orthorhombic Ti₂TaNbO₈ in C222, no. 21 / GGA-PBE (remark: another spin order may be lower) / net moment 1.50 μB/formula unit
cubic Al₄GeC₂ in Fd3̄m, no. 227 / r²SCAN / net moment 0.00 μB/formula unit
monoclinic Ca₃MgCo₂Ni₆ in Pm, no. 6 / GGA-PBE / net moment 4.27 μB/formula unit
rhombohedral Sc₇Cl₁₂ in R3, no. 146 / r²SCAN / net moment 0.00 μB/formula unit